We ran MACE-MPA-0 (machine-learned potential) on rhombohedral Ba3SiSe4O (space group R3m) and found that its volume of the conventional unit cell (hexagonal axes) is 850.3 Å³ and its number of formula units Z is 3.

We ran PET-OMat-S (machine-learned potential) on hexagonal CuSnO2 (space group P63/mmc) and found that its volume of the conventional unit cell (8 atoms) is 107.4 Å³.

We ran DFT (LDA) on HgGeSb2 (space group R-3m) and found that its volume of the conventional unit cell (hexagonal axes) is 290.4 Å³ and its number of formula units Z is 3.

We ran DFT-r2SCAN on orthorhombic NiIr2 (space group Immm) and found that its volume of the conventional unit cell is 78.18 Å³ and its number of formula units Z is 2.

When orthorhombic barium tellurate (BaTeO4) (space group Pbcn) is calculated with DFT-r2SCAN, the volume of the conventional unit cell is 413.5 Å³, the number of formula units Z is 4 and the volume per atom is 17.23 Å³.

When trigonal FeCoMn (space group P3m1) is calculated with DFT-PBEsol (remark: doubtful), the volume of the conventional unit cell is 30.16 Å³, the number of formula units Z is 1 and the volume per atom is 10.05 Å³.

We ran r²SCAN+U on orthorhombic Cu2CrF6 (space group Pnnm) and found that its volume of the conventional unit cell (18 atoms) is 227.5 Å³ and its volume per atom is 12.64 Å³.

We ran SCAN+rVV10 on cubic GeC2N4 (space group Pn-3m) and found that its volume of the conventional unit cell (14 atoms) is 320.0 Å³ and its volume per atom is 22.86 Å³.

We ran r²SCAN+U+rVV10 on orthorhombic NH4CuPO4·H2O (space group Pmn21) and found that its volume of the conventional unit cell (Z = 2) is 231.3 Å³.

When WMoS2Se2 (space group P3m1) is calculated with optB88-vdW, the volume of the conventional unit cell is 118.5 Å³ and the number of atoms in the cell is 6.

When hexagonal HfZrB4 (space group P6/mmm) is calculated with AM05, the volume of the conventional unit cell (6 atoms) is 59.24 Å³.

We ran PET-OMat-S (machine-learned potential) on ZrFe5B2 (space group Immm) and found that its volume of the conventional unit cell is 176.9 Å³ and its number of formula units Z is 2.

When LiBaCuGeSe4 (space group I-4) is calculated with r²SCAN+rVV10, the volume of the conventional unit cell is 397.9 Å³ and the number of formula units Z is 2.

When AuIn8 (space group I4/mmm) is calculated with PET-MAD-S 1.6 (machine-learned potential), the volume of the conventional unit cell is 442.6 Å³ and the number of atoms in the cell is 18.

We ran DFT-r2SCAN on orthorhombic AgAu5In2 (space group Pbam) and found that its volume of the conventional unit cell (16 atoms) is 294.6 Å³.

When triclinic CaNpO2(SeO3)2 (space group P-1) is calculated with r²SCAN+U, the volume of the conventional unit cell (Z = 2) is 367.0 Å³.

When monoclinic Mo3S3Se2Te (space group Cm) is calculated with r²SCAN+D3(BJ), the volume of the conventional unit cell (Z = 2) is 361.3 Å³.

We ran MACE-MPA-0 (machine-learned potential) on cubic Rb4TiSe4 (space group P-43m) and found that its volume of the conventional unit cell is 330.9 Å³ and its number of formula units Z is 1.

When tetragonal Ir3P2 (space group P-4m2) is calculated with DFT-PBEsol, the volume of the conventional unit cell is 71.06 Å³ and the number of atoms in the cell is 5.

When Na3WO4Cl (space group P4/nmm) is calculated with optB86b-vdW, the volume of the conventional unit cell is 300.1 Å³ and the number of formula units Z is 2.

When tetragonal RbCuF4 (space group I4/mcm) is calculated with DFT-HSE06, the volume of the conventional unit cell is 353.8 Å³, the number of formula units Z is 4 and the volume per atom is 14.74 Å³.

We ran DFT-r2SCAN on tetragonal Ta2Au3 (space group I4/mmm) and found that its volume of the conventional unit cell (Z = 2) is 174.1 Å³.

When CsCl-type CsBr (space group Pm-3m) is calculated with WC, the volume of the conventional unit cell (2 atoms) is 75.24 Å³ and the volume per atom is 37.62 Å³.

We ran DFT-r2SCAN on wilkmanite (Ni3Se4) (space group C2/m) and found that its volume of the conventional unit cell (Z = 2) is 232.7 Å³.

We ran DFT-r2SCAN on monoclinic MnCoSi2 (space group P21) and found that its volume of the conventional unit cell is 88.88 Å³ and its number of formula units Z is 2.

When tetragonal RbLiPb2Cl6 (space group P4/mmm) is calculated with RPBE, the volume of the conventional unit cell is 386.9 Å³ and the number of atoms in the cell is 10.

We ran PET-OMat-S (machine-learned potential) on Co2AlGe2 (space group P-3m1) and found that its volume of the conventional unit cell is 68.44 Å³ and its number of atoms in the cell is 5.

We ran r²SCAN+rVV10 on monoclinic BeHF (space group C2/m) and found that its volume of the conventional unit cell is 241.2 Å³ and its number of formula units Z is 8.

When tetragonal Cd2SO (space group P4/mmm) is calculated with MACE-MPA-0 (machine-learned potential), the volume of the conventional unit cell is 68.00 Å³ and the number of atoms in the cell is 4.

We ran DFT-PBE on monoclinic Ni3Cu3Sn2 (space group Pm) and found that its volume of the conventional unit cell (8 atoms) is 109.7 Å³.

We ran DFT-r2SCAN on tetragonal NbMo2 (space group I4/mmm) and found that its volume of the conventional unit cell (Z = 2) is 98.05 Å³.

When monoclinic EuTiO3(OH) (space group C2/m) is calculated with DFT-r2SCAN, the volume of the conventional unit cell is 339.6 Å³ and the number of atoms in the cell is 28.